DFT results

r²SCAN run on NdGeSi (space group Cmcm, no. 63) finished: unit cell volume (Z = 4) = 274.6 Å³
PBE run on CdZnS₂ (space group P3m1, no. 156) finished: unit cell volume = 184.5 Å³, number of formula units Z = 2, volume per atom = 23.07 Å³
r²SCAN run on Au₄InSb (space group Cm, no. 8) finished: unit cell volume = 265.4 Å³, number of atoms in the cell = 12
r²SCAN run on Ba₂RhTaO₆ (space group P6₃/mmc, no. 194) finished: unit cell volume = 550.4 Å³, number of formula units Z = 4
r²SCAN run on HfAu₂ (space group I4/mmm, no. 139) finished: unit cell volume = 109.6 Å³, number of atoms in the cell = 6
PBEsol run on ZrTaV₂Ge₂ (space group P4mm, no. 99) finished: unit cell volume = 93.70 Å³, number of atoms in the cell = 6
BEEF-vdW run on Ba₂AgPS (space group P6₃/mmc, no. 194) finished: unit cell volume = 296.4 Å³, number of formula units Z = 2
PBEsol run on AlPOS3 (space group P1) finished: unit cell volume = 123.0 Å³, number of formula units Z = 1, volume per atom = 20.50 Å³
PBE0 run on ZrSeS (space group P3m1, no. 156) finished: unit cell volume = 81.30 Å³, number of atoms in the cell = 3
r²SCAN run on Mg₂ScO₂(BO₃) (space group P2/m, no. 10) finished: unit cell volume (18 atoms) = 180.7 Å³
r²SCAN run on AuNbS₂ (space group P-6m2, no. 187) finished: unit cell volume (4 atoms) = 75.16 Å³, volume per atom = 18.79 Å³
PBE run on V5B2As (space group I4/mcm) finished: unit cell volume = 364.8 Å³, number of formula units Z = 4, volume per atom = 11.40 Å³
r2SCAN+U run on ilmenite-type manganese metagermanate (space group R-3, no. 148) finished: unit cell volume (hexagonal axes) = 314.1 Å³, number of atoms in the cell = 30
LDA run on scandium orthotantalate (space group P-4m2, no. 115) finished: unit cell volume = 60.29 Å³, number of formula units Z = 1, volume per atom = 10.05 Å³
HSE06 run on Ag₄AlGaB₂S₈ (space group C2, no. 5) finished: unit cell volume (32 atoms) = 599.7 Å³
r²SCAN run on NaTbF4 (space group I41/amd) finished: unit cell volume = 315.4 Å³, number of atoms in the cell = 24
r²SCAN run on Nb₂NiC₂ (space group I4/mmm, no. 139) finished: unit cell volume (Z = 2) = 114.8 Å³
r²SCAN run on MgZnAl₂Sb₂Te₂ (space group P3m1, no. 156) finished: unit cell volume = 231.5 Å³, number of atoms in the cell = 8
HSE06 run on Fr₂Mn₂BrCl₅ (space group Amm2, no. 38) (remark: not the ground state) finished: unit cell volume (20 atoms) = 639.1 Å³
PBEsol run on Ti₃Mo (space group Immm, no. 71) finished: unit cell volume (Z = 2) = 128.9 Å³, volume per atom = 16.11 Å³
r2SCAN+rVV10 run on zinc silicon diarsenide (space group I2₁2₁2₁, no. 24) finished: unit cell volume (Z = 8) = 678.4 Å³
r2SCANh run on SrFe₂ScAsO₃ (space group I4mm, no. 107) finished: unit cell volume (16 atoms) = 233.8 Å³, volume per atom = 14.61 Å³
r2SCAN+rVV10 run on Cd₃(C₄O₄)₂(OH)₂ (space group C2/m, no. 12) finished: unit cell volume (92 atoms) = 1063 Å³
PET-MAD-S 1.6 (machine-learned potential) run on WRu2Cu (space group Pmmm) finished: unit cell volume = 54.62 Å³, number of atoms in the cell = 4, volume per atom = 13.66 Å³
PET-MAD-S 1.6 (machine-learned potential) run on HfZrPt₂AlBi (space group I-4, no. 82) finished: unit cell volume = 511.4 Å³, number of atoms in the cell = 24, volume per atom = 21.31 Å³
PET-OMat-S (machine-learned potential) run on Pt (space group Fm-3m) finished: unit cell volume = 62.51 Å³, number of atoms in the cell = 4, volume per atom = 15.63 Å³
rVV10 run on Ti₂STe₃ (space group Pm, no. 6) finished: unit cell volume = 157.8 Å³, number of atoms in the cell = 6
r²SCAN run on Sr₂ZnPbTe₄ (space group P2/m, no. 10) finished: unit cell volume = 269.6 Å³, number of atoms in the cell = 8
r2SCAN+rVV10 run on stannite-type CuZn₂GaSe₄ finished: unit cell volume (16 atoms) = 352.0 Å³, volume per atom = 22.00 Å³
rev-vdW-DF2 run on GeSnO₂ (space group P4mm, no. 99) finished: unit cell volume = 64.05 Å³, number of formula units Z = 1
r2SCAN+D4 run on A15 trimolybdenum silicide finished: unit cell volume (Z = 2) = 115.8 Å³
HSE06 run on InAl₂P₃ (space group Immm, no. 71) finished: unit cell volume = 210.2 Å³, number of atoms in the cell = 12, volume per atom = 17.52 Å³